Calculated properties

compound  symmetry  system  theory  remark  result
orthorhombic Li1 Nb2 O5  Cmcm, orthorhombic  -  r2SCAN meta-GGA  -  elongation of the Wulff shape 1.07; Wulff shape flatness 1.04; fractional area of the dominant set of symmetry-equivalent faces on the Wulff polyhedron 23 %; weighted surface energy of the Wulff shape 0.90 J m⁻²; energy of formation for a particle 5 nanometres in size -2.662 eV per atom; sphericity Ψ of the equilibrium particle shape 0.95
tetragonal Ni1 Pt6 W1  P4/mmm, tetragonal  -  PBEsol+DMFT  -  largest persistent d-electron local moment in the paramagnet 0.705 Bohr magnetons; instantaneous d-shell moment (maximum over sites) 1.043 Bohr magnetons
H-type lanthanum disilicate  -  (100)-oriented surface, top layer O, then Si, O, LaO, La, 6 O, LaSi, 2 Si and O, from the bulk band edges  HSE06 hybrid DFT  -  surface electron affinity (EA) 1.37 eV
monoclinic As1 O3 Sc1  C2/c, monoclinic  -  r2SCAN meta-GGA  -  energy above the hull (EAH) 34 meV atom⁻¹; atomisation energy per atom 5.61 eV per atom; calculated density 4.08 g/cm3
trigonal Br3 Rb1 V1  P-3c1, trigonal  -  r2SCAN+U+rVV10  -  hole eff. mass (ab plane) 14 m_e; hole effective mass along c 4.5 m_e
MgInRhO4  P4122  -  r2SCAN meta-GGA  -  magnesium phonon band centre 336 cm-1; indium phonon band centre 168 cm-1; rhodium phonon band centre 258 cm-1; oxygen phonon band centre 470 cm-1
Cu2O3  Fdd2  at 600 K  r2SCAN meta-GGA  -  median mean free path Λ of thermal energy carriers 36 nm; median speed of heat-carrying phonons 3.3 km/s; median relaxation time of heat-carrying phonons 9.4 ps
NbTeBr3  P2/c  neutral Br vacancy (site 1 of 3), 40-atom cell  DFT (PBEsol)  doubtful  computed largest spacing between adjacent energy levels near the Fermi level 0.346 eV